Compound, Symmetry, Functional, Result
C16H30N4O2S2, "P-1, #2", r²SCAN+rVV10, elastic constant (C44) 6.5 GPa; elastic constant (C55) 5.9 GPa; elastic constant (C66) 5.4 GPa; elastic constant (C14) -2.5 GPa; elastic constant (C15) -1.1 GPa; elastic constant (C16) -0.4 GPa
C24H18CuN8O2, P-1, r²SCAN+rVV10, elastic constant (C11) 23.8 GPa; elastic constant (C12) 9.0 GPa; elastic constant (C13) 8.0 GPa; elastic constant (C22) 31.4 GPa; elastic constant (C23) 22.0 GPa; elastic constant (C33) 36.5 GPa
La4CuMn3O12, P-1, r²SCAN+U, elastic constant (C44) 72.6 GPa; elastic constant (C55) 82.2 GPa; elastic constant (C66) 51.3 GPa; elastic constant (C14) 2.9 GPa; elastic constant (C15) -2.8 GPa; elastic constant (C16) 1.4 GPa
Ca2AuGa, "Amm2, #38", r2SCAN, elastic constant (C44) 20.9 GPa; elastic constant (C55) 20.4 GPa; elastic constant (C66) 26.4 GPa
CoMnO4, "C2/c, #15", r²SCAN+U, elastic constant (C46) 1.7 GPa
MnSiO3, P21/c, r²SCAN+U, elastic constant (C11) 204 GPa; elastic constant (C12) 88.8 GPa; elastic constant (C13) 76.1 GPa; elastic constant (C22) 127 GPa; elastic constant (C23) 43.1 GPa; elastic constant (C33) 119 GPa
BaSrCu2O4, Amm2, r²SCAN and HSE06, elastic constant (C44) 15.3 GPa; elastic constant (C55) 63.1 GPa; elastic constant (C66) 35.3 GPa
OsSbTe, "P21/c, #14", r2SCAN, elastic constant (C46) -25.0 GPa
MnCr2GeSe6, "R3, #146", r2SCAN, elastic constant (C15) 1.5 GPa
CaPd4ZnSb2, R-3m, r2SCAN, elastic constant (C11) 155 GPa; elastic constant (C12) 105 GPa; elastic constant (C13) 58.1 GPa; elastic constant (C33) 65.6 GPa; elastic constant (C44) 15.8 GPa; elastic constant (C14) -1.2 GPa
MnAgZn4, "P4/mmm, #123", r2SCAN, elastic constant (C11) 147 GPa; elastic constant (C12) 65.1 GPa; elastic constant (C13) 91.6 GPa; elastic constant (C33) 111 GPa; elastic constant (C44) 65.3 GPa; elastic constant (C66) 45.9 GPa
Sr2Rh2CuGe3, "Amm2, #38", r2SCAN, elastic constant (C11) 173 GPa; elastic constant (C12) 60.5 GPa; elastic constant (C13) 51.9 GPa; elastic constant (C22) 136 GPa; elastic constant (C23) 74.3 GPa; elastic constant (C33) 121 GPa